Computed values

formula, space group, functional, isochoric specific heat at 298 K [J/(g K)]
tetragonal C12H12Ag2N8Zn, P-421c, r2SCAN+rVV10, 0.643
tetragonal ZnGaAlSe4, I-4, DFT (r2SCAN), 0.339
δ1-lithium zinc orthophosphate, -, DFT (r2SCAN), 0.693
monoclinic SrCaLaSbO6, Pc, DFT (r2SCAN), 0.414
CeSe2Br2, C2/m, r2SCAN+rVV10, 0.263
olivine-type NaYGeO4, -, DFT (r2SCAN), 0.543
orthorhombic RbSb(SO4)F2, Pna21, DFT (r2SCAN), 0.490
orthorhombic Ag2MgCr2O8, Amm2, DFT (r2SCAN), 0.518
rhombohedral CdInPS, R3m, r2SCAN+rVV10, 0.314
monoclinic K2CoO2, P21/c, r2SCAN+U, 0.647
rock-salt baria, Fm-3m, DFT (r2SCAN), 0.306
Sr2CaMgSe4, P2/m, r2SCAN+rVV10, 0.345